{"formula": "tetragonal HfMo2O8", "sg": "#119", "xc": "r2SCAN", "volume of the unit cell (22 atoms) [Å³]": 308.9}
{"formula": "triclinic YZr4O9", "sg": "#1", "xc": "PBEsol", "unit cell volume [Å³]": 168.2, "number of formula units Z": 1}
{"formula": "rhombohedral MgCdCo2O4", "sg": "#160", "xc": "PBEsol", "remark": "not the ground state", "unit cell volume (hexagonal axes) [Å³]": 295.3, "number of formula units Z": 3}
{"formula": "monoclinic Zn5Se3STe", "sg": "#8", "xc": "CHGNet 0.3.0 (machine-learned potential)", "cell volume V [Å³]": 481.6, "number of formula units Z": 2}
{"formula": "bcc W", "xc": "LDA", "cell volume (2 atoms) [Å³]": 30.78, "volume per atom [Å³]": 15.39}
{"formula": "orthorhombic LaAt2Br", "sg": "#63", "xc": "r²SCAN+rVV10", "conventional cell volume [Å³]": 629.3, "number of formula units Z": 4}
{"formula": "tetragonal LaTa2Si2", "sg": "#139", "xc": "PET-OMAD-S (machine-learned potential)", "cell volume V (10 atoms) [Å³]": 193.9}
{"formula": "trigonal LaSiNbO6", "sg": "#163", "xc": "TM", "cell volume [Å³]": 226.7, "number of formula units Z": 2, "volume per atom [Å³]": 12.59}
{"formula": "MgMnPt4Au2N2", "sg": "I4/mmm", "xc": "PET-OMat-S (machine-learned potential)", "remark": "not the ground state", "conventional cell volume [Å³]": 289.1, "number of atoms in the cell": 20, "volume per atom [Å³]": 14.45}
{"formula": "Cd3Mg3S4Te2", "sg": "P3m1", "xc": "PBEsol", "volume of the conventional unit cell [Å³]": 320.9, "number of atoms in the cell": 12}
{"formula": "monoclinic CdP4", "sg": "#14", "xc": "PBEsol", "cell volume V [Å³]": 200.7, "number of atoms in the cell": 10, "volume per atom [Å³]": 20.07}
{"formula": "monoclinic ZrTi3S2O6", "sg": "#12", "xc": "MACE-MPA-0+D3(BJ) (machine-learned potential)", "volume of the conventional unit cell [Å³]": 307.6, "number of atoms in the cell": 24}
{"formula": "rhombohedral Hg3S2Se", "sg": "#160", "xc": "PBEsol", "cell volume V (hexagonal axes) [Å³]": 953.5, "number of formula units Z": 6, "volume per atom [Å³]": 26.49}
{"formula": "rhombohedral V6ZnSn", "sg": "#166", "xc": "r2SCAN", "volume of the unit cell (hexagonal axes) [Å³]": 355.0, "number of atoms in the cell": 24}
{"formula": "monoclinic PS2", "sg": "#5", "xc": "optB88-vdW", "unit cell volume (Z = 8) [Å³]": 550.5}
{"formula": "orthorhombic Mg4SSe3", "sg": "#38", "xc": "HISS", "cell volume [Å³]": 403.4, "number of formula units Z": 2}
{"formula": "margarosanite (Ca2PbSi3O9)", "xc": "r2SCAN", "conventional cell volume (30 atoms) [Å³]": 393.9, "volume per atom [Å³]": 13.13}
{"formula": "CaTiCu2", "sg": "P4/mmm", "xc": "MACE-MPA-0 (machine-learned potential)", "unit-cell volume (4 atoms) [Å³]": 73.07, "volume per atom [Å³]": 18.27}
{"formula": "CdI2-type VTe2", "xc": "LDA", "cell volume [Å³]": 67.96, "number of formula units Z": 1, "volume per atom [Å³]": 22.65}
{"formula": "tetragonal Ta8WOsSb2", "sg": "#115", "xc": "r²SCAN+rVV10", "unit cell volume (24 atoms) [Å³]": 420.5, "volume per atom [Å³]": 17.52}
{"formula": "monoclinic CsTiBr4", "sg": "#15", "xc": "r²SCAN+U+rVV10", "volume of the conventional unit cell [Å³]": 896.9, "number of formula units Z": 4}
{"formula": "PtAu", "sg": "R-3m", "xc": "MS2", "unit cell volume (hexagonal axes, 6 atoms) [Å³]": 94.80, "volume per atom [Å³]": 15.80}
{"formula": "Au2Cu", "sg": "P4/nmm", "xc": "PBEsol", "unit cell volume (Z = 2) [Å³]": 90.78, "volume per atom [Å³]": 15.13}
{"formula": "GaSn2Bi", "sg": "I-42d", "xc": "r2SCAN", "unit-cell volume [Å³]": 541.3, "number of formula units Z": 4}
{"formula": "tetragonal SrTiO3", "sg": "#99", "xc": "PBE", "unit cell volume [Å³]": 61.30, "number of atoms in the cell": 5}
{"formula": "rhombohedral Ta4Nb3", "sg": "#166", "xc": "PBEsol", "volume of the unit cell (hexagonal axes, 21 atoms) [Å³]": 369.7}
{"formula": "trigonal Co3Ag2Ru3", "sg": "#156", "xc": "r2SCAN", "remark": "not the ground state", "conventional cell volume [Å³]": 108.7, "number of atoms in the cell": 8}
{"formula": "Na2SnI4", "sg": "Cmmm", "xc": "PBEsol", "cell volume [Å³]": 520.8, "number of formula units Z": 2, "volume per atom [Å³]": 37.20}
{"formula": "cubic Ag2HgSi", "sg": "#216", "xc": "PET-MAD-S 1.6 (machine-learned potential)", "volume of the conventional unit cell (16 atoms) [Å³]": 297.3}
{"formula": "tetragonal FeF4", "sg": "#121", "xc": "r²SCAN+D3(BJ)", "remark": "doubtful: two programs disagree under rVV10", "unit cell volume (Z = 2) [Å³]": 128.4, "volume per atom [Å³]": 12.84}
{"formula": "cubic Sr2AlNbO6", "sg": "#225", "xc": "PET-MAD-S 1.6 (machine-learned potential)", "unit cell volume (Z = 4) [Å³]": 472.7, "volume per atom [Å³]": 11.82}
{"formula": "rhombohedral Hf2LuCo9", "sg": "#166", "xc": "r2SCAN", "unit-cell volume (hexagonal axes, 36 atoms) [Å³]": 480.3, "volume per atom [Å³]": 13.34}